NiZrHf₂ (P4/mmm) was studied in DFT (r2SCAN), where its energy above the hull (EAH) equals 74 meV/atom, its E_coh per atom equals 5.95 eV atom⁻¹, its Fermi-level density of states equals 0.88 per eV per atom, its bare linear specific-heat coefficient γ_b equals 8.24 mJ/(mol K²), its ρ equals 11.05 g/cc and its heat of formation with spin-orbit effects included equals -0.192 eV atom⁻¹.
Ti3Nb3Ir2 (R32) was studied in DFT (r2SCAN), where its energy above the hull (EAH) equals 0.0 meV/atom, its E_coh per atom equals 6.53 eV atom⁻¹, its Fermi-level density of states equals 0.60 per eV per atom, its bare linear specific-heat coefficient γ_b equals 11.36 mJ/(mol K²), its ρ equals 10.3 g/cc and its heat of formation with spin-orbit effects included equals -0.592 eV atom⁻¹.
Co₅Ta (Cmmm) was studied in DFT (r2SCAN), where its energy above the hull (EAH) equals 62 meV/atom, its E_coh per atom equals 5.27 eV atom⁻¹, its Fermi-level density of states equals 0.58 per eV per atom, its bare linear specific-heat coefficient γ_b equals 8.16 mJ/(mol K²), its ρ equals 11.3 g/cc and its heat of formation with spin-orbit effects included equals -0.010 eV atom⁻¹.
Within DFT (r2SCAN), OsMnPb₂O₈ (Cmmm) is found to have an energy above the hull (EAH) of 183 meV/atom, an E_coh per atom of 4.50 eV atom⁻¹, a Fermi-level density of states of 0.13 per eV per atom, a bare linear specific-heat coefficient γ_b of 3.7 mJ/(mol K²), a ρ of 8.77 g/cc and a heat of formation with spin-orbit effects included of -1.156 eV atom⁻¹.
Within DFT (r2SCAN), Na2Sc2Bi2O (I4/mmm) is found to have an energy above the hull (EAH) of 24 meV/atom, an E_coh per atom of 3.93 eV atom⁻¹, a Fermi-level density of states of 0.05 per eV per atom, a bare linear specific-heat coefficient γ_b of 0.84 mJ/(mol K²), a ρ of 5.78 g/cc and a heat of formation with spin-orbit effects included of -1.400 eV atom⁻¹.
Au₅MgBa₁₂ (Immm) was studied in DFT (r2SCAN), where its energy above the hull (EAH) equals 28 meV/atom, its E_coh per atom equals 2.86 eV atom⁻¹, its Fermi-level density of states equals 0.82 per eV per atom, its bare linear specific-heat coefficient γ_b equals 34.9 mJ/(mol K²), its ρ equals 5.64 g/cc and its heat of formation with spin-orbit effects included equals -0.455 eV atom⁻¹.
Within DFT (r2SCAN), Al₅Co₄Cr (P4/mmm) is found to have an energy above the hull (EAH) of 23 meV/atom, an E_coh per atom of 4.49 eV atom⁻¹, a Fermi-level density of states of 0.25 per eV per atom, a bare linear specific-heat coefficient γ_b of 5.9 mJ/(mol K²) and a ρ of 5.82 g/cc.
Sc₃Y₂Ge₄ (Pnma) was studied in DFT (r2SCAN), where its energy above the hull (EAH) equals 0.0 meV/atom, its E_coh per atom equals 4.99 eV atom⁻¹, its Fermi-level density of states equals 0.47 per eV per atom, its bare linear specific-heat coefficient γ_b equals 9.90 mJ/(mol K²) and its ρ equals 5.26 g/cc.
Sc4MgAl3 (P4/mmm) was studied in DFT (r2SCAN), where its energy above the hull (EAH) equals 6 meV/atom, its E_coh per atom equals 3.96 eV atom⁻¹, its Fermi-level density of states equals 0.54 per eV per atom, its bare linear specific-heat coefficient γ_b equals 10.24 mJ/(mol K²) and its ρ equals 2.96 g/cc.
Within DFT (r2SCAN), Pd₆NiMn₅ (Immm) is found to have an energy above the hull (EAH) of 31 meV/atom, an E_coh per atom of 4.24 eV atom⁻¹, a Fermi-level density of states of 0.39 per eV per atom, a bare linear specific-heat coefficient γ_b of 10.9 mJ/(mol K²) and a ρ of 9.33 g/cc.
Within r2SCAN+rVV10, Cs3Bi2 (C2/c) is found to have an energy above the hull (EAH) of 22 meV/atom, an E_coh per atom of 2.02 eV atom⁻¹, a Fermi-level density of states of 0.59 per eV per atom, a bare linear specific-heat coefficient γ_b of 7.00 mJ/(mol K²), a ρ of 5.36 g/cc and a heat of formation with spin-orbit effects included of -0.578 eV atom⁻¹.
Within DFT (r2SCAN), Rh₄TiLa₂Si₃ (P-4m2) is found to have an energy above the hull (EAH) of 0.0 meV/atom, an E_coh per atom of 5.89 eV atom⁻¹, a Fermi-level density of states of 0.51 per eV per atom, a bare linear specific-heat coefficient γ_b of 12.1 mJ/(mol K²) and a ρ of 7.62 g/cc.
VNi4Al (C2/m) was studied in DFT (r2SCAN), where its energy above the hull (EAH) equals 66 meV/atom, its E_coh per atom equals 4.79 eV atom⁻¹, its Fermi-level density of states equals 0.71 per eV per atom, its bare linear specific-heat coefficient γ_b equals 10.02 mJ/(mol K²) and its ρ equals 7.73 g/cc.
Within DFT (r2SCAN), Al₂MgSc (Cmcm) is found to have an energy above the hull (EAH) of 77 meV/atom, an E_coh per atom of 3.55 eV atom⁻¹, a Fermi-level density of states of 0.32 per eV per atom, a bare linear specific-heat coefficient γ_b of 3.00 mJ/(mol K²) and a ρ of 2.75 g/cc.
Within DFT (r2SCAN), Al₂C (P-3m1) is found to have an energy above the hull (EAH) of 118 meV/atom, an E_coh per atom of 4.99 eV atom⁻¹, a Fermi-level density of states of 0.14 per eV per atom, a bare linear specific-heat coefficient γ_b of 0.96 mJ/(mol K²) and a ρ of 2.98 g/cc.
Al₃FeSi₂ (I4cm) was studied in DFT (r2SCAN), where its energy above the hull (EAH) equals 38 meV/atom, its E_coh per atom equals 4.26 eV atom⁻¹, its Fermi-level density of states equals 0.19 per eV per atom, its bare linear specific-heat coefficient γ_b equals 2.64 mJ/(mol K²) and its ρ equals 3.74 g/cc.
Within DFT (r2SCAN), Cu₃Li₄O₆ (Cm) is found to have an energy above the hull (EAH) of 17 meV/atom, an E_coh per atom of 4.07 eV atom⁻¹, a Fermi-level density of states of 0.16 per eV per atom, a bare linear specific-heat coefficient γ_b of 5.1 mJ/(mol K²) and a ρ of 3.96 g/cc.
VScSi (Pnma) was studied in DFT (r2SCAN), where its energy above the hull (EAH) equals 22 meV/atom, its E_coh per atom equals 5.12 eV atom⁻¹, its Fermi-level density of states equals 0.05 per eV per atom, its bare linear specific-heat coefficient γ_b equals 0.39 mJ/(mol K²) and its ρ equals 4.05 g/cc.
Within DFT (r2SCAN), Ga₄Cu₃ (C2/m) is found to have an energy above the hull (EAH) of 54 meV/atom, an E_coh per atom of 3.35 eV atom⁻¹, a Fermi-level density of states of 0.33 per eV per atom, a bare linear specific-heat coefficient γ_b of 5.39 mJ/(mol K²) and a ρ of 7.44 g/cc.
Al₃CuZr₃Ge₂ (P-62m) was studied in DFT (r2SCAN), where its energy above the hull (EAH) equals 13 meV/atom, its E_coh per atom equals 5.03 eV atom⁻¹, its Fermi-level density of states equals 0.17 per eV per atom, its bare linear specific-heat coefficient γ_b equals 3.69 mJ/(mol K²) and its ρ equals 6.10 g/cc.
Within DFT (r2SCAN), In₅Y₂Ge (Pmmm) is found to have an energy above the hull (EAH) of 29 meV/atom, an E_coh per atom of 3.51 eV atom⁻¹, a Fermi-level density of states of 0.37 per eV per atom, a bare linear specific-heat coefficient γ_b of 6.88 mJ/(mol K²) and a ρ of 7.18 g/cc.
Within r2SCAN+rVV10, Bi₂Sr₆NSe (P2₁/c) is found to have an energy above the hull (EAH) of 110 meV/atom, an E_coh per atom of 3.64 eV atom⁻¹, a Fermi-level density of states of 0.48 per eV per atom, a bare linear specific-heat coefficient γ_b of 11.3 mJ/(mol K²), a ρ of 5.20 g/cc and a heat of formation with spin-orbit effects included of -1.201 eV atom⁻¹.
AgPd₅ (Pmmn) was studied in DFT (r2SCAN), where its energy above the hull (EAH) equals 17 meV/atom, its E_coh per atom equals 3.90 eV atom⁻¹, its Fermi-level density of states equals 1.13 per eV per atom, its bare linear specific-heat coefficient γ_b equals 15.96 mJ/(mol K²) and its ρ equals 11.57 g/cc.
Cr₅B₂As (I4/mcm) was studied in DFT (r2SCAN), where its energy above the hull (EAH) equals 107 meV/atom, its E_coh per atom equals 4.29 eV atom⁻¹, its Fermi-level density of states equals 0.58 per eV per atom, its bare linear specific-heat coefficient γ_b equals 10.88 mJ/(mol K²) and its ρ equals 6.76 g/cc.
alpha-U was studied in DFT (r2SCAN), where its energy above the hull (EAH) equals 0.0 meV/atom, its E_coh per atom equals 5.46 eV atom⁻¹, its Fermi-level density of states equals 1.90 per eV per atom, its bare linear specific-heat coefficient γ_b equals 4.48 mJ/(mol K²) and its ρ equals 20.17 g/cc. In the lab, it shows a cohesive energy of 125 kcal/mol (orthorhombic, heat of sublimation), a Sommerfeld coefficient of 10 mJ/(mol K²) (low-temperature calorimetry) and a density of 19.07 g/cm³ (orthorhombic (α)).
In₂Co₃O₈ (C2/m) was studied in r2SCAN+U, where its energy above the hull (EAH) equals 55 meV/atom, its Fermi-level density of states equals 0.21 per eV per atom, its bare linear specific-heat coefficient γ_b equals 6.4 mJ/(mol K²) and its ρ equals 6.55 g/cc.
Within DFT (r2SCAN), Al₃CuLa (I-4m2) is found to have an energy above the hull (EAH) of 83 meV/atom, an E_coh per atom of 4.15 eV atom⁻¹, a Fermi-level density of states of 0.29 per eV per atom, a bare linear specific-heat coefficient γ_b of 3.40 mJ/(mol K²) and a ρ of 4.72 g/cc.
Within DFT (r2SCAN), LaCaB₁₂ (Fm-3m) is found to have an energy above the hull (EAH) of 1 meV/atom, an E_coh per atom of 6.29 eV atom⁻¹, a Fermi-level density of states of 0.07 per eV per atom, a bare linear specific-heat coefficient γ_b of 2.4 mJ/(mol K²) and a ρ of 3.60 g/cc.
Within DFT (r2SCAN), In₂AgTi (P4/mmm) is found to have an energy above the hull (EAH) of 33 meV/atom, an E_coh per atom of 3.25 eV atom⁻¹, a Fermi-level density of states of 0.33 per eV per atom, a bare linear specific-heat coefficient γ_b of 3.12 mJ/(mol K²) and a ρ of 8.22 g/cc.
Co₃FeLa₂ (Cmcm) was studied in DFT (r2SCAN), where its energy above the hull (EAH) equals 204 meV/atom, its E_coh per atom equals 4.37 eV atom⁻¹, its Fermi-level density of states equals 0.66 per eV per atom, its bare linear specific-heat coefficient γ_b equals 9.36 mJ/(mol K²) and its ρ equals 8.06 g/cc.
Within DFT (r2SCAN), AuGdGe (P6₃mc) is found to have an energy above the hull (EAH) of 0.0 meV/atom, an E_coh per atom of 4.66 eV atom⁻¹, a Fermi-level density of states of 0.13 per eV per atom, a bare linear specific-heat coefficient γ_b of 0.96 mJ/(mol K²), a ρ of 11.04 g/cc and a heat of formation with spin-orbit effects included of -0.905 eV atom⁻¹.
Within DFT (r2SCAN), SnV₄GeN₂ (P-6m2) is found to have an energy above the hull (EAH) of 105 meV/atom, an E_coh per atom of 5.17 eV atom⁻¹, a Fermi-level density of states of 0.66 per eV per atom, a bare linear specific-heat coefficient γ_b of 12.56 mJ/(mol K²), a ρ of 6.85 g/cc and a heat of formation with spin-orbit effects included of -0.744 eV atom⁻¹.